compound	symmetry	functional	result
SrCaPtAl	R3m	r²SCAN	cell volume V (hexagonal axes) 380.3 Å³; number of formula units Z 3; volume per atom 31.69 Å³
Li2Ti2RhIrGa2	P-4m2	r²SCAN	unit cell volume 111.6 Å³; number of formula units Z 1
fluorite-type cobalt disilicide	-	PBE	volume of the conventional unit cell (Z = 4) 153.8 Å³
hcp Mg	P63/mmc	MEAM (force field)	unit cell volume 46.35 Å³; number of atoms in the cell 2
Zr3Zn3Ga2	Cmcm	r²SCAN	cell volume V 564.8 Å³; number of formula units Z 4; volume per atom 17.65 Å³
C16H10ZnN4S4	C2	rVV10	unit cell volume (70 atoms) 836.2 Å³; volume per atom 11.95 Å³
monoclinic Sr2Ir2In3	C2/m	r²SCAN	unit cell volume 339.8 Å³; number of atoms in the cell 14
orthorhombic Ag2CdPbSSe3	Amm2	MACE-MPA-0 (machine-learned potential)	volume of the unit cell (Z = 4) 920.9 Å³; volume per atom 28.78 Å³
rhombohedral BaAsO3	R3m	MACE-MPA-0 (machine-learned potential)	unit cell volume (hexagonal axes) 557.5 Å³; number of formula units Z 6
Hf3Ta5N8	Amm2	MACE-MPA-0 (machine-learned potential)	cell volume V 351.5 Å³; number of atoms in the cell 32; volume per atom 10.99 Å³
orthorhombic K2HfO3	Pnma	r²SCAN	cell volume (24 atoms) 422.4 Å³
monoclinic MgCd3S2Se2	Cm	r²SCAN	unit-cell volume 422.8 Å³; number of atoms in the cell 16; volume per atom 26.42 Å³
orthorhombic AsSBr	Ama2	HSE06+D3	unit cell volume (12 atoms) 347.4 Å³
monoclinic gadolinium bromide tungstate	C2/m	r2SCAN+rVV10	volume of the unit cell 508.5 Å³; number of formula units Z 4
rock-salt sodium bromide	-	PBE	volume of the conventional unit cell 219.9 Å³; number of atoms in the cell 8
tri-α-PbO2-type zinc tantalate	-	r²SCAN	conventional cell volume 407.5 Å³; number of formula units Z 4